formula & symmetry & theory & result \\
\hline
tetragonal YSc$_2$PdO & P4/mmm, No. 123 & r2SCAN & O 2p PDOS per atom integrated over occupied states 4.9; occupied O 2p band center relative to the Fermi level -6.97 eV \\
CsPm(SeO4)2 & P-3 & r2SCAN & O 2p PDOS per atom integrated over occupied states 4.9; occupied O 2p band centre relative to the VBM -1.79 eV \\
monoclinic Na$_2$Ni$_3$(PO$_4$)$_2$(OH)$_2$ & C2/m, No. 12 & r2SCAN+U & Ni 3d PDOS per atom integrated over occupied states 8.2; occupied Ni 3d band centre relative to the VBM -2.54 eV; H 1s PDOS per atom integrated over occupied states 0.3; occupied H 1s band centre relative to the VBM -7.12 eV; P 3p PDOS per atom integrated over occupied states 1.1; occupied P 3p band centre relative to the VBM -5.63 eV \\
orthorhombic Ag$_7$Au$_3$In$_2$ & Cmmm, No. 65 & r2SCAN & In 5p PDOS per atom integrated over occupied states 2.3; occupied In 5p band center relative to the Fermi level -3.02 eV \\
Ba2Mg3In5 & P-4m2 & r2SCAN & Ba 5p PDOS per atom integrated over occupied states 6.0; occupied Ba 5p band center relative to the Fermi level -13.98 eV; In 5s PDOS per atom integrated over occupied states 1.3; occupied In 5s band center relative to the Fermi level -5.30 eV; In 5p PDOS per atom integrated over occupied states 2.6; occupied In 5p band center relative to the Fermi level -2.21 eV \\
rhombohedral RbBrF$_6$ & R-3, No. 148 & r2SCAN & Rb 4p PDOS per atom integrated over occupied states 6.0; occupied Rb 4p band centre relative to the VBM -7.26 eV; Br 4p PDOS per atom integrated over occupied states 2.2; occupied Br 4p band centre relative to the VBM -7.01 eV; F 2p PDOS per atom integrated over occupied states 5.4; occupied F 2p band centre relative to the VBM -2.62 eV \\
orthorhombic V$_6$O$_{13}$ & Fmmm, No. 69 & r2SCAN+U & V 3d PDOS per atom integrated over occupied states 2.9; occupied V 3d band center relative to the Fermi level -4.49 eV; O 2p PDOS per atom integrated over occupied states 4.8; occupied O 2p band center relative to the Fermi level -4.43 eV \\
TlCe4S8 & C2/m & r2SCAN+rVV10 & S 3p PDOS per atom integrated over occupied states 4.5; occupied S 3p band center relative to the Fermi level -2.42 eV \\
tetragonal Mg$_5$GaSn$_4$ & P4/mmm, No. 123 & r2SCAN & Ga 4s PDOS per atom integrated over occupied states 1.6; occupied Ga 4s band center relative to the Fermi level -5.90 eV; Ga 4p PDOS per atom integrated over occupied states 2.8; occupied Ga 4p band center relative to the Fermi level -2.83 eV; Sn 5s PDOS per atom integrated over occupied states 1.7; occupied Sn 5s band center relative to the Fermi level -7.20 eV \\
tetragonal BaTaRuAs$_2$ & I-4m2, No. 119 & r2SCAN & As 4s PDOS per atom integrated over occupied states 1.6; occupied As 4s band center relative to the Fermi level -11.74 eV; As 4p PDOS per atom integrated over occupied states 4.0; occupied As 4p band center relative to the Fermi level -3.88 eV \\
orthorhombic Zr$_2$Pt & Pnma, No. 62 & r2SCAN & Zr 4d PDOS per atom integrated over occupied states 3.0; occupied Zr 4d band center relative to the Fermi level -2.44 eV; Pt 5d PDOS per atom integrated over occupied states 8.7; occupied Pt 5d band center relative to the Fermi level -4.53 eV \\
monoclinic NpPuO$_5$ & C2/c, No. 15 & r2SCAN+U & Np 6d PDOS per atom integrated over occupied states 1.5; occupied Np 6d band centre relative to the VBM -4.00 eV; Np 5f PDOS per atom integrated over occupied states 3.7; occupied Np 5f band centre relative to the VBM -1.56 eV; Pu 6d PDOS per atom integrated over occupied states 1.4; occupied Pu 6d band centre relative to the VBM -4.06 eV \\
orthorhombic FrNiFeF$_6$ & Imma, No. 74 & r2SCAN+U & Ni 3d PDOS per atom integrated over occupied states 8.1; occupied Ni 3d band centre relative to the VBM -1.76 eV; Fe 3d PDOS per atom integrated over occupied states 5.5; occupied Fe 3d band centre relative to the VBM -6.28 eV; F 2p PDOS per atom integrated over occupied states 5.7; occupied F 2p band centre relative to the VBM -3.42 eV \\
monoclinic Ca$_8$IrSn$_2$ & C2/m, No. 12 & r2SCAN & Ir 5d PDOS per atom integrated over occupied states 8.8; occupied Ir 5d band center relative to the Fermi level -1.82 eV; Sn 5s PDOS per atom integrated over occupied states 1.7; occupied Sn 5s band center relative to the Fermi level -7.20 eV; Sn 5p PDOS per atom integrated over occupied states 4.5; occupied Sn 5p band center relative to the Fermi level -1.76 eV \\
MgMoFe4 & F-43m & r2SCAN & Mo 4d PDOS per atom integrated over occupied states 5.5; occupied Mo 4d band center relative to the Fermi level -2.70 eV; Fe 3d PDOS per atom integrated over occupied states 6.8; occupied Fe 3d band center relative to the Fermi level -2.61 eV \\
triclinic PbAcAg$_2$F$_8$ & P-1, No. 2 & r2SCAN & Ac 6d PDOS per atom integrated over occupied states 0.8; occupied Ac 6d band center relative to the Fermi level -4.49 eV; Ac 5f PDOS per atom integrated over occupied states 0.4; occupied Ac 5f band center relative to the Fermi level -3.97 eV; F 2p PDOS per atom integrated over occupied states 5.6; occupied F 2p band center relative to the Fermi level -3.72 eV \\
rhombohedral TlHoTe$_2$ & R-3m, No. 166 & r2SCAN+rVV10 & Te 5p PDOS per atom integrated over occupied states 4.5; occupied Te 5p band centre relative to the VBM -2.83 eV \\
Ta3NbOs2 & Cmmm & r2SCAN & Ta 5d PDOS per atom integrated over occupied states 3.9; occupied Ta 5d band center relative to the Fermi level -3.18 eV; Nb 4d PDOS per atom integrated over occupied states 4.5; occupied Nb 4d band center relative to the Fermi level -2.27 eV; Os 5d PDOS per atom integrated over occupied states 6.9; occupied Os 5d band center relative to the Fermi level -3.69 eV \\
triclinic C$_{10}$H$_{13}$NO$_3$ & P-1, No. 2 & r2SCAN+rVV10 & C 2p PDOS per atom integrated over occupied states 2.6; occupied C 2p band centre relative to the VBM -4.93 eV; H 1s PDOS per atom integrated over occupied states 0.6; occupied H 1s band centre relative to the VBM -5.07 eV; O 2p PDOS per atom integrated over occupied states 4.5; occupied O 2p band centre relative to the VBM -3.91 eV \\
monoclinic NiPtGa$_6$ & C2/m, No. 12 & r2SCAN & Ni 3d PDOS per atom integrated over occupied states 8.9; occupied Ni 3d band center relative to the Fermi level -2.42 eV; Pt 5d PDOS per atom integrated over occupied states 8.9; occupied Pt 5d band center relative to the Fermi level -4.20 eV; Ga 4s PDOS per atom integrated over occupied states 1.1; occupied Ga 4s band center relative to the Fermi level -6.58 eV \\
orthorhombic LiNp$_2$Cl$_{11}$ & Ibam, No. 72 & r2SCAN+rVV10 & Np 6d PDOS per atom integrated over occupied states 2.4; Np 5f PDOS per atom integrated over occupied states 3.8; occupied Np 5f band centre relative to the VBM -1.23 eV; Cl 3p PDOS per atom integrated over occupied states 5.2; occupied Cl 3p band centre relative to the VBM -2.02 eV \\
monoclinic Ni$_3$TeO$_6$ & P2$_1$/c, No. 14 & r2SCAN+U & O 2p PDOS per atom integrated over occupied states 5.1; occupied O 2p band centre relative to the VBM -3.20 eV \\
SrCa3Ir & C2/m & r2SCAN & Ir 5d PDOS per atom integrated over occupied states 8.9; occupied Ir 5d band center relative to the Fermi level -2.01 eV \\
Cs2RhO3 & Cmcm & r2SCAN+rVV10 & Cs 5p PDOS per atom integrated over occupied states 5.9; occupied Cs 5p band centre relative to the VBM -8.59 eV; Rh 4d PDOS per atom integrated over occupied states 7.0; occupied Rh 4d band centre relative to the VBM -4.00 eV; O 2p PDOS per atom integrated over occupied states 4.9; occupied O 2p band centre relative to the VBM -3.80 eV \\